alpha-Al2O3 | r2SCAN meta-GGA | temperature coefficient of the conduction band edge at 300 K (fixed lattice) -0.26 meV/K | zero-point renormalization of the conduction band minimum at fixed lattice parameters -282 meV | electron–phonon renormalisation of the conduction band minimum at 300 K with fixed lattice parameters -314 meV
Ti2PbO6 (#12) | r2SCAN meta-GGA | fixed-lattice dE_VBM/dT at 300 K 0.27 meV/K | ZPR_v at fixed lattice constants 205 meV | fixed-lattice ΔE_VBM(300 K) 248 meV
enargite-type Cu3PS4 | r2SCAN meta-GGA | temperature coefficient of the conduction band edge at 300 K (fixed lattice) -0.42 meV/K | zero-point renormalization of the conduction band minimum at fixed lattice parameters -91 meV | electron–phonon renormalisation of the conduction band minimum at 300 K with fixed lattice parameters -167 meV
Ruddlesden-Popper SnBa2O4 | r2SCAN meta-GGA | temperature coefficient of the conduction band edge at 300 K (fixed lattice) -0.36 meV/K | zero-point renormalization of the conduction band minimum at fixed lattice parameters -165 meV | electron–phonon renormalisation of the conduction band minimum at 300 K with fixed lattice parameters -226 meV